Computed values

Li7B2 (P-3m1, #164) by r2SCAN meta-GGA => volume per atom 16.5 Å3/atom
spinel CdAl2O4 (Fd-3m), temperature: 300, carriers: holes, doping: 19 by r2SCAN meta-GGA => hole deformation potential Ξ_h 0.4 eV, high-frequency dielectric constant used as input to AMSET 3.4, static relative permittivity supplied to AMSET 9.2, effective polar optical phonon energy 80 meV, longitudinal modulus M passed to AMSET 291 GPa
DyPdPtIn (R-3m, #166) by DFT (PBE) => ρ 12.21 g/cm³, density of states at the Fermi level 0.50 per eV per atom
TlPb2BiTe4 (Cmmm) by HSE06 hybrid DFT => calculated min. direct gap 0.83 eV
CuAu-ordered GaAlN2, (001) in-plane biaxial strain of +0.8% by DFT (PBEsol) => C13 149.6 GPa, C33 258.3 GPa, C44 161.9 GPa, strain energy E_s 1.093 meV atom⁻¹, mean in-plane stress σ_∥ (positive = tensile) 2.045 GPa, isotropic Poisson ratio (VRH) 0.255
Ti3C2 (P-3m1, #164) by r2SCAN meta-GGA => magnetization M 0.00 μB per atom
aluminium (Al) (Fm-3m, #225), +1% strain along the [110] axis, no transverse cell relaxation by DFT (PBEsol) => intrinsic resistivity at 300 K 2.4 μΩ cm [experiment: unstrained Al (Fm-3m): resistivity = 2.82 μΩ cm (300 K)]
CaBeAsF (R-3m, #166), temperature: 300 by Boltzmann equation in PET-MAD, on a structure that the potential relaxed and DFT didn't => mean LTC at 300 K (phonon Boltzmann equation, machine-learned force field) 11.91 W m⁻¹ K⁻¹, lattice thermal conductivity (LTC) along the highest-LTC direction, MLFF-based BTE, 300 K 13.94 W m⁻¹ K⁻¹, min. principal κ_L (300 K, BTE, MLIP) 7.85 W m⁻¹ K⁻¹, κ_L,max/κ_L,min at 300 K (MLIP, BTE) 1.77, average isotopically pure lattice thermal conductivity at 300 K (BTE, machine-learning potential) 12.00 W m⁻¹ K⁻¹, mean relative phonon linewidth at 300 K (BTE, machine-learning potential) 1.2 %
rock salt columbium carbide (Fm-3m, #225), under 1.5 GPa by DFT (PBEsol) => intrinsic resistivity at 300 K 17.5 μΩ cm [experiment: NbC (Fm-3m) at ambient pressure: resistivity = 19 μΩ cm]
dipotassium hexafluoronickelate (K2NiF6) (Fm-3m, #225) by r2SCAN meta-GGA => high-frequency dielectric constant 2.35
BaSrI3 (Cm, #8) by r²SCAN+rVV10 => magnetization M 0.00 μB per atom
Au2Se (P4/nmm) by r²SCAN+rVV10 => ρ 10.91 g/cm³, formation energy with respect to competing phases 106 meV atom⁻¹, cohesive energy 3.40 eV per atom